According to PET-OMat-S+D3(BJ) (machine-learned potential), ZrSiC2 (P63mc) has a volume of the conventional unit cell of 106.2 Å³ and a number of formula units Z of 2.

According to GFN1-xTB (tight binding), W3TaS7Se (P3m1) has a volume of the conventional unit cell (Z = 1) of 206.4 Å³ and a volume per atom of 17.20 Å³.

According to r2SCAN+SOC, Zr2HfN (C2) has a volume of the conventional unit cell (16 atoms) of 287.6 Å³.

According to DFT (PBEsol), LiLuSSe (C2/m) has a volume of the conventional unit cell of 354.7 Å³ and a number of atoms in the cell of 16.

At the r2SCAN meta-GGA level, IrReLi2B2 (Fdd2) shows a volume of the conventional unit cell (48 atoms) of 597.1 Å³.

According to DFT (PBE), SrAu2Si2 (I4/mmm) has a volume of the conventional unit cell (10 atoms) of 202.4 Å³.

At the r2SCAN meta-GGA level, KP3 (I4/mcm) shows a volume of the conventional unit cell of 496.3 Å³ and a number of atoms in the cell of 16.

At the r2SCAN meta-GGA level, AlGa3NAs3 (P3m1) shows a volume of the conventional unit cell (Z = 1) of 158.8 Å³.

According to DFT-LDA, ScInN2 (P4/nmm) has a volume of the conventional unit cell of 92.05 Å³ and a number of atoms in the cell of 8.

According to r2SCAN+rVV10, SnSe7 (P1) has a volume of the conventional unit cell of 1933 Å³ and a number of atoms in the cell of 64.

According to SevenNet-l3i5+D3(BJ) (machine-learned potential), montroydite (mercury oxide) (Pnma) has a volume of the conventional unit cell (Z = 4) of 134.3 Å³.

According to DFT-LDA, In2Ni3W (P4/mmm) has a volume of the conventional unit cell of 82.72 Å³, a number of atoms in the cell of 6 and a volume per atom of 13.79 Å³.

At the SevenNet-l3i5+D3(BJ) (machine-learned potential) level, RhInO3 (Pnma) shows a volume of the conventional unit cell (20 atoms) of 227.0 Å³ and a volume per atom of 11.35 Å³.

At the PET-OMat-S (machine-learned potential) level, Al2GaBSb4 (Pmm2) shows a volume of the conventional unit cell of 215.7 Å³ and a number of atoms in the cell of 8.

According to optB88-vdW, Sn3HgCs2Se8 (P2_12_12_1) has a volume of the conventional unit cell (56 atoms) of 1900 Å³ and a volume per atom of 33.93 Å³.

According to r2SCAN+rVV10, AlScNiS4 (P4_122) has a volume of the conventional unit cell (28 atoms) of 522.2 Å³.

At the r2SCAN+rVV10 level, ReCs2Br6 (Fm-3m) shows a volume of the conventional unit cell (Z = 4) of 1203 Å³.

At the AM05 level, Ge3N4 (P31c) shows a volume of the conventional unit cell (Z = 4) of 358.6 Å³.

At the GAM level, PbGe4C (P3m1) shows a volume of the conventional unit cell of 137.6 Å³ and a number of formula units Z of 1.

At the DFT-LDA level, MgCuZn2O4 (Pm) shows a volume of the conventional unit cell (16 atoms) of 181.2 Å³.

According to HSE06 hybrid DFT, MgBaPH (P3m1) has a volume of the conventional unit cell of 84.31 Å³, a number of formula units Z of 1 and a volume per atom of 21.08 Å³.

According to r2SCAN+rVV10, Nb6GdCl18 (R-3) has a volume of the conventional unit cell (hexagonal axes) of 1886 Å³ and a number of formula units Z of 3.

According to r2SCANh, Al2Mg5O8 (R3m) has a volume of the conventional unit cell (hexagonal axes, Z = 15) of 2084 Å³.

According to r2SCAN+U, RhCoF6 (P-1) has a volume of the conventional unit cell of 97.60 Å³, a number of formula units Z of 1 and a volume per atom of 12.20 Å³.